Simulation summary

cubic perovskite CsCaF3; HSE; calculated smallest direct gap 9.24 eV; calculated E_g (with SOC) 9.20 eV
Ag6V2O5(AsO4)2 (C2/c); r²SCAN; calculated hydrostatic deformation potential of the lowest direct gap (dE/d ln V) -0.32 eV; bulk modulus −V(∂P/∂V) 75.9 GPa
NaGeH (P2_1/m); r²SCAN; germanium 4s occupation number per atom 1.5; Ge 4s-band center vs. VBM (occupied states) -8.39 eV; germanium 4p occupation number per atom 3.0; Ge 4p-band center vs. VBM (occupied states) -3.04 eV; hydrogen 1s occupation number per atom 1.2; H 1s-band center vs. VBM (occupied states) -6.03 eV
AgZn2BO4 (I-42m); Boltzmann equation in r2SCAN; coherence fraction κ_C/(κ_P + κ_C) at 300 K from r2SCAN BTE calculations 3.11 %; κ_L anisotropy (max/min) at 300 K from the r²SCAN phonon BTE 1.38; lattice contribution to the thermal conductivity along the least conducting axis at 300 K, calculated by solving the BTE with the r²SCAN functional 5.32 W/mK; average frequency-normalised phonon linewidth at 300 K (Boltzmann transport, r2SCAN) 1.99 %; κ_l,avg at T = 300 K (r²SCAN) 6.7 W/mK
shimazakiite-4O (Ca2B2O5); r²SCAN; largest electro-optic tensor element r_ij 0.05 pm/V; max. electro-optic FOM (n³r) 0.23 pm/V; largest n³r divided by the dielectric constant along the field 0.03 pm/V
Ca2Pt6Sb (C2/m); r²SCAN; average Bader charge of Ca 1.44 e; average Bader charge of Pt -0.60 e; average Bader charge of Sb 0.72 e
La2ScAg2 (P4/mbm); r²SCAN; average volume of lanthanum atoms by Bader partitioning 26.0 Å^3; average volume of scandium atoms by Bader partitioning 23.6 Å^3; average volume of silver atoms by Bader partitioning 31.7 Å^3
Si3Ge2Sn (P3m1); PET-OMat-S (machine-learned potential); lowest optical phonon frequency at Γ (imaginary shown as negative) 52.29 1/cm
TlSr4Fe2O9 (Fmm2); r2SCAN+U; plasma frequency ω_p 1.45 eV; rms Fermi velocity ⟨v_F²⟩^(1/2) 2.96 ×10⁵ m/s; product of electrical resistivity ρ and carrier mean free path λ 87.6 ×10⁻¹⁶ Ω m²; minimum unscreened plasma frequency 0.02 eV; max. plasma freq. 1.78 eV; product of bulk resistivity and mean free path (ρ_0λ) along the optimal axis 58.3 ×10⁻¹⁶ Ω m²
S (C2); r2SCAN+rVV10; single-crystal elastic constant C46 -0.2 GPa
Nb4NiSi (P4/mcc), (201) surface, no spin; r²SCAN; γ_surf 2.7 J/m²
RePCl9 (P-1); r2SCAN+rVV10; bulk elastic modulus 15 GPa